1. Ba3WAs4 [P-421c]: r²SCAN net magnetic moment per f.u. 0.00 μ_B
2. Rb4ZnO3 [P-1]: r2SCAN+rVV10 total magnetic moment 0.00 μB per formula unit
3. PtSnTe [Pca21]: r²SCAN magnetic moment per formula unit 0.00 μB
4. ZnMn2O4 (zinc manganese oxide) [I41/amd]: r2SCAN+D3 (remark: in its own antiferromagnetic order) magnetic moment 0.00 μB/formula unit
5. BaSrSnO4 [C2/m]: r²SCAN total magnetic moment 0.00 μB per formula unit
6. Zn2TeS [P-4m2]: r2SCAN+rVV10 net magnetic moment 0.00 μB/formula unit
7. ZrTiMn2Co2 [P-4m2]: GGA-PBEsol (remark: another spin order may be lower) net magnetic moment 2.24 μB per formula unit
8. RbLiS [P4/nmm]: r²SCAN magnetic moment per formula unit 0.00 μB
9. CuVF7 [Imma]: r2SCAN+U total magnetic moment 0.00 μB/formula unit
10. chalcopyrite MgSiSb2: HSE06 magnetic moment 0.00 μB per formula unit
11. SrVO3 [P4/mbm]: r2SCAN+U magnetic moment per formula unit 0.00 μB
12. Hf3TaMn2Au18 [I4mm]: r²SCAN (remark: another spin order may be lower) net magnetic moment 11.26 μB/formula unit
13. Sc2Mo3Si4 [Pnma]: r²SCAN net magnetic moment 0.00 μB per formula unit
14. TiNiBe4 [F-43m]: r²SCAN net magnetic moment 1.99 μB/formula unit
15. Eu4Cl9 [C2/c]: r2SCAN+rVV10 net magnetic moment 27.00 μB per formula unit
16. Te3Se [C2/m]: r2SCAN+rVV10 total magnetic moment 0.00 μB/formula unit
17. PaNi2OsBe2 [Cmmm]: LDA net moment 0.00 μB/formula unit
18. CoAuSn4 [C2/m]: WC (remark: another spin order may be lower) total magnetic moment per formula unit 0.58 μB
19. NaReN2 [R-3m]: r²SCAN total magnetic moment 0.00 μB per formula unit
20. Ni5Au3 [Cmmm]: MS-B86bl (remark: another spin order may be lower) net magnetic moment per f.u. 3.39 μ_B
21. YPt4Ge12 [Im-3]: GGA-PBEsol magnetic moment per formula unit 0.00 μB
22. AlSi2P5 [P21]: r²SCAN net moment 0.00 μB/formula unit
23. SrNi4Ga [P-6m2]: GGA-PBEsol total spin moment 0.00 μB/formula unit
24. TaRh2B2 [P31]: GGA-PBEsol net moment 0.00 μB/formula unit
25. BiScO4 [P4/m]: HSE06 net magnetic moment 0.00 μB per formula unit
26. GdZnAsO [P4/nmm]: LDA (remark: other calculations of this phase find no net moment) magnetic moment 7.0 μB/formula unit
27. Cd4TeSe2S [I-42m]: r2SCAN+rVV10 net moment per formula unit 0.00 μB
28. CaVO3 [P21]: r²SCAN (remark: the magnetic order is undecided) magnetic moment 1.0 μB per formula unit
29. RbCu3TiSe4 [P-43m]: r2SCAN+rVV10 magnetic moment 0.00 μB per formula unit
30. Sr2Ga2I [R-3m]: r²SCAN total spin moment 0.00 μB per formula unit
31. FeRh7 [I4/mmm]: LDA (remark: another spin order may be lower) net magnetic moment 2.71 μB per formula unit
32. HfTaV2O6 [R3]: r²SCAN (remark: another spin order may be lower) total spin moment per formula unit 1.0 μB